At the r2SCAN+rVV10 level, the monoclinic Sb<sub>2</sub>AsS<sub>2</sub>(100) surface (C2/m) (top layer Sb, then S and AsS) shows a surface energy σ of 0.47 J/m^2. At the DFT (LDA) level, tetragonal BaCa<sub>4</sub>Mg (P4/mmm) shows a density of states within about 0.2 eV of the Fermi energy of 1.423 states/eV per atom. According to r2SCAN+rVV10, AgGaSiSe4 (I-4) (at 600 K) has a grain-interior phonon thermal conductivity parallel to a at 100 nm grain size of 0.77 W/m-K, a κ<sub>L</sub> ∥ b (within one 100 nm grain) of 0.77 W/m-K and a c-axis lattice thermal conductivity of a single 100 nm grain of 0.82 W/m-K. At the DFT-r2SCAN level, monoclinic NiIrCu<sub>2</sub> (C2/m) shows a single-crystal elastic constant C46 of 19.4 GPa. According to DFT-HSE06, orthorhombic Cd<sub>3</sub>PbTe<sub>4</sub> (Pmm2) (using the Cd<sub>3</sub>HgTe<sub>4</sub> cell parameters) (remark: without LO-TO splitting) has a highest Γ-point phonon frequency of 165 cm⁻¹. According to DFT-r2SCAN, tetragonal Mg<sub>4</sub>IrCu<sub>3</sub> (P4/mmm) has an E<sub>f</sub> of -0.15 eV/atom. At the r2SCAN+rVV10 level, monoclinic BiCu<sub>2</sub>Se<sub>3</sub> (Cc) shows a mean Bader atomic volume of bismuth of 27.5 Å3, a mean Bader atomic volume of copper of 14.7 Å3 and a mean Bader atomic volume of selenium of 28.1 Å3. At the PET-MAD-S 1.6 (machine-learned potential) level, tetragonal AgCuIn (I4mm) (-3% equibiaxial strain in (100)) shows an energy relative to the unstrained structure of 3.228 meV/atom and a mean in-plane stress (negative in compression) of -0.872 GPa.